Simulation summary

We ran r²SCAN+rVV10 on Ba2HgAsP in Cmc21 and found that its field gradient Vzz (As) is -17.9 ×10²¹ V/m², its field gradient's asymmetry (As) is 0.99, its quadrupole coupling size (As) is 135 MHz, its highest NQR line (As) is 77.4 MHz, its field gradient Vzz (P) is -7.74 ×10²¹ V/m² and its field gradient's asymmetry (P) is 0.71.
When the O_C defect in HfTaCN in P3m1, No. 156 (1/9 substitution) is calculated with DFT (r2SCAN), the substitution energy is -2.44 eV.
We ran DFT (r2SCAN) on TlNpGeO₅ in C2/c, No. 15 and found that its net magnetic moment is 0.00 μB/atom.
We ran DFT (r2SCAN) on L12-ordered CoPt₃ and found that its calculated band gap is 0.00 eV.
When NiPd₁₄Cu in Amm2, No. 38 is calculated with r²SCAN + SOC, the spin magnetisation is 0.30 T.
When BaPt₂GaGe in P4/nmm, No. 129 is calculated with DFT (r2SCAN), the width of hyperbolic range is 0.00 eV and the mean interband ε2 from 800 to 2500 nm is 33.
We ran r²SCAN shifted to the HSE06 gap on RbUTaO₆ in Imma, No. 74 and found that its onset of direct absorption at 1 per μm is 4.18 eV, its calculated onset above band gap is 0.60 eV, its onset of direct absorption at 10 per μm is 4.42 eV, its direct absorption at 589 nm is 0.00 per μm and its efficiency of an ideal solar cell 0.5 μm thick by direct absorption is 0.0 %.
We ran hybrid DFT (HSE06) on C₁₇H₁₃BrClNO in P1̄, No. 2 and found that its calculated least direct gap is 3.65 eV and its calculated band gap with spin-orbit coupling is 3.53 eV.
When Al₃As₂Sb in I4̄m2, No. 119 (-3% (001) biaxial strain) is calculated with TASK, the calculated smallest direct gap is 2.331 eV.
When La4Zn3Al in R-3m is calculated with DFT (r2SCAN) (remark: metallic, and in good metals electrons carry most of the heat), the bulk over shear modulus is 1.88, the longitudinal sound speed is 3.70 km/s, the transverse sound speed is 2.06 km/s, the mean sound speed is 2.29 km/s, the Debye temperature is 228 K and the minimum lattice thermal conductivity is 0.49 W/(m K).
We ran DFT-PBEsol on Au₆Sn₅ in C2/c, No. 15 (in the unit cell of Cu₆Sn₅) and found that its mean distance to the nearest neighbour is 2.569 Å and its mean distance from the Au site to its first shell of neighbours is 2.681 Å.
When the Sb_S defect in CoSbS₃ in Pnma, No. 62 (4c (0.5, 0.25, 0.6)) is calculated with r²SCAN with HSE06 band edges (remark: further charges may be stable), the unpaired electrons (charge 0) is 1 and the unpaired electrons (charge -1) is 0.00.